Computed values

We ran dielectric-dependent PBE0 on the 4H-SiC/a-Hf2P2O9 interface (remark: a learned potential made the glass) and found that its calculated insulator gap is 8.318 eV.